First-principles data

r2SCAN predicts that ScPd2Si (Cmcm, No. 63) has a logarithmic moment ω_log of the Eliashberg spectral function at the r2SCAN level of 15.9 meV and a r2SCAN-calculated λ × mean-squared phonon energy of 155 meV².